DFT results

Compound, Space group, Method, Remark, Result
ordered GaTe₀.₃₇₅Se₀.₃₇₅S₀.₂₅, "Pm, No. 6", r²SCAN+D3(BJ), -, unit cell volume (16 atoms) 414.8 Å³
RhBiSb, P21/c, vdW-DF-cx, -, unit cell volume (12 atoms) 277.7 Å³
K₃HoS₃, "C2/m, No. 12", r2SCAN, -, unit cell volume 924.8 Å³; number of atoms in the cell 28
alpha-tin, -, PBEsol, -, unit cell volume 279.7 Å³; number of atoms in the cell 8
B2 PtMn, -, r2SCAN, not the ground state, unit cell volume (2 atoms) 30.17 Å³
ScAgCuMg, F-43m, SevenNet-l3i5 (machine-learned potential), -, unit cell volume (16 atoms) 284.1 Å³; volume per atom 17.76 Å³
PbGe₃Te₁₂, "I4/mmm, No. 139", SG4, -, unit cell volume (32 atoms) 933.3 Å³
Re₂AlGaSi₂, "P2₁/m, No. 11", PBEsol, -, unit cell volume 162.1 Å³; number of formula units Z 2
BaTa₄O₆, "P4/mmm, No. 123", SevenNet-l3i5 (machine-learned potential), -, unit cell volume 148.6 Å³; number of atoms in the cell 11
In₅N₂P₂As, "R3m, No. 160", vdW-DF3-opt1, -, "unit cell volume (hexagonal axes, 30 atoms) 654.1 Å³"
AlMnNi₂C, "P4/mmm, No. 123", PBEsol, -, unit cell volume (5 atoms) 51.64 Å³
ordered Mg₀.₂Zn₀.₈O, "R3̄m, No. 166", LDA, -, unit cell volume (hexagonal axes) 278.4 Å³; number of atoms in the cell 30; volume per atom 9.281 Å³